First-principles data

Compound, Symmetry, System, Theory, Remark, Result
zinc-blende SiGe, F-43m, "C on Si's site next to Sb on Si's site, an ordered alloy", hybrid DFT (HSE06), C_Si–Sb_Si(+1) can rearrange into a lower defect, net spin moment (charge +1) 0 μB
bixbyite In2O3, -, indium–oxygen divacancy (VIn–VO), hybrid DFT (HSE06), -, net spin moment (charge -1) 0 μB
diamond cubic Si, Fd-3m, B on Si's site next to interstitial C, hybrid DFT (HSE06), -, net spin moment (charge +1) 0 μB; net spin moment (charge 0) 1 μB; net spin moment (charge -1) 0 μB
monoclinic HfO2, P21/c, Ti on Hf's site next to interstitial N, hybrid DFT (HSE06), Ti_Hf–N_i(-3) can rearrange into a lower defect; Ti_Hf–N_i can rearrange into a lower defect, net spin moment (charge -3) 0 μB